Simulation summary

hybrid DFT (HSE06) run on K3BiF6 (Fm-3m) finished: volume of the conventional unit cell = 861.6 Å³, number of atoms in the cell = 40
hybrid DFT (HSE06) run on TlMg2OsO6 (P-31c) finished: volume of the conventional unit cell (Z = 2) = 238.4 Å³
SevenNet-0 (machine-learned potential) run on ZrHf2NbN4 (P4/mmm) finished: volume of the conventional unit cell = 93.97 Å³, number of formula units Z = 1
DFT (r2SCAN) run on CoRuP2 (Pmn2_1) finished: volume of the conventional unit cell (Z = 2) = 100.2 Å³
hybrid DFT (HSE06) run on V3CrC4 (P4/mmm) finished: volume of the conventional unit cell (8 atoms) = 68.16 Å³
DFT (r2SCAN) run on Sc11Ge10 (I4/mmm) finished: volume of the conventional unit cell (Z = 4) = 1617 Å³
DFT (r2SCAN) run on Ba2Sc2Se5 (Pnma) finished: volume of the conventional unit cell (36 atoms) = 1057 Å³, volume per atom = 29.35 Å³
r2SCAN+rVV10 run on C6H14CuN4O12 (P-1) finished: volume of the conventional unit cell (37 atoms) = 317.5 Å³, volume per atom = 8.580 Å³
DFT (PBEsol) run on CdBr3 (C2) finished: volume of the conventional unit cell = 577.1 Å³, number of atoms in the cell = 16
DFT (PBEsol) run on Nb2Mo3 (C2/m) finished: volume of the conventional unit cell (Z = 2) = 160.7 Å³, volume per atom = 16.07 Å³
DFT (r2SCAN) run on TiPtSi2 (Pmn2_1) finished: volume of the conventional unit cell (Z = 2) = 114.9 Å³
DFT (PBEsol) run on MoRu2Co (Cmcm) finished: volume of the conventional unit cell (16 atoms) = 206.3 Å³, volume per atom = 12.89 Å³